Q: What does r²SCAN+rVV10 give for triclinic CrNbOF5 (P1, #1)?
A: The volume is 12.8 Å³/atom.